DFT results

PtS2 [R-3m]; r2SCAN+D4; shear modulus: 25 GPa; Young's modulus: 65 GPa